Simulation summary

Mg2ZrRh4Sn (P4/mmm); r²SCAN; interband ε2 at 3 eV: 13; interband ε2 at 5 eV: 11
RbHg2BSe4 (I222, No. 23); r2SCAN+rVV10; electric field gradient (EFG) Vzz at rubidium nuclei: 1.53 ×10²¹ V/m²; Rb quadrupolar asymmetry parameter ηQ: 0.10; size of the Rb NMR quadrupolar coupling CQ: 4.93 MHz; highest-frequency Rb NQR line: 2.47 MHz; electric field gradient (EFG) Vzz at boron nuclei: 0.151 ×10²¹ V/m²
RbSnF3 (P21/c); r²SCAN; occupation n_4p per Rb atom: 6.0; rubidium 4p band centre (filled states only, valence band top at zero): -9.18 eV; occupation n_5s per Sn atom: 1.6; tin 5s band centre (filled states only, valence band top at zero): -3.32 eV; occupation n_5p per Sn atom: 1.0; tin 5p band centre (filled states only, valence band top at zero): -2.94 eV
CsKPH (P3m1, No. 156); B1WC; wavenumber of the lowest-lying optical phonon at the Brillouin zone centre (negative if imaginary): 65.25 1/cm
Mg30MnFeO32 (P4/mmm, No. 123); r2SCAN+U; electric field gradient (EFG) Vzz at manganese nuclei: 0.63 ×10²¹ V/m²; Mn quadrupolar asymmetry parameter ηQ: 0.00; size of the Mn NMR quadrupolar coupling CQ: 5.05 MHz; highest-frequency Mn NQR line: 1.52 MHz; electric field gradient (EFG) Vzz at iron nuclei: 15.9 ×10²¹ V/m²; Fe quadrupolar asymmetry parameter ηQ: 0.00
LaGd3Cd12 (P-6m2, No. 187); HSE; magnetic moment: 1.39 Bohr magnetons per atom
Hf4AlC2As (P-6m2, No. 187); r²SCAN; crystal density: 10.80 g cm⁻³; mean NN distance: 2.432 Å; lattice constant a: 3.339 Å; unit-cell edge length c: 13.38 Å; mean Al-site bond distance (CN = 12): 3.169 Å
B11 TiAg(100) surface (P4/nmm, No. 129), terminated by a half layer of TiAg over TiAg; r²SCAN; surface energy per unit area: 1.85 J m⁻²
C15H12BrFN2O4 (P1, No. 1); HSE; calculated Eg (direct): 3.94 eV; calculated band gap with SOC: 3.90 eV
SrPdZnGa (R3m, No. 160); r²SCAN; strontium 4d density of states at the Fermi energy per eV per strontium atom: 0.41; palladium 4d density of states at the Fermi energy per eV per palladium atom: 0.19; zinc 3d density of states at the Fermi energy per eV per zinc atom: 0.012; gallium 4s density of states at the Fermi energy per eV per gallium atom: 0.034; gallium 4p density of states at the Fermi energy per eV per gallium atom: 0.92
ZrGeTe (P4/nmm); GGA-PBEsol; crystal density: 7.66 g cm⁻³; decomposition energy (negative if stable): -79 meV/atom; electronic density of states at the Fermi level N(EF): 0.22 per eV per atom [observed: density 7.66 g/cm³ (tetragonal, X-ray density)]
MgCdZn3Te5 (R3m); vdW-DF2; calculated band-gap energy: 0.72 eV
Hf2N2Te (Immm, No. 71); r2SCAN + SOC; VB spin splitting: 0.00 meV; spin-splitting coefficient αVB: 0.00 eV Å; CB spin splitting: 0.00 meV; conduction-band spin-splitting coefficient α: 0.00 eV Å
Sr11Ir4O24 (I4_1/a, No. 88); r²SCAN; mean Bader charge on strontium atoms: 1.63 e; mean Bader charge on iridium atoms: 2.34 e; mean Bader charge on oxygen atoms: -1.14 e
NbVIr6 (P-6m2, No. 187); r²SCAN; interband ε2 at 3 eV: 34; interband ε2 at 5 eV: 13
Ca8AuP5 (I-4, No. 82); r2SCAN shifted to the HSE06 gap; calculated offset of the absorption onset above the band gap: 0.17 eV; photon energy at which the direct absorption coefficient reaches 10 μm⁻¹: 1.92 eV; direct optical absorption coefficient α at λ = 589 nm: 13 per μm; ideal solar cell efficiency for a 0.5 μm thick absorber with direct absorption only: 23.0 %